Calculated properties

| compound | space group | theory | computed band-gap energy [eV] |
|---|---|---|---|
| orthorhombic B2 C2 Mg1 | Cmce, no. 64 | r2SCAN meta-GGA | 1.3 |